Calculations on FeK₄Te₃ (P1) with HSE06 yield a calculated E_gap of 1.93 eV.

With r2SCAN, we obtain for Cu₂PdSi (I4̄m2) a calculated E_gap of 0.00 eV.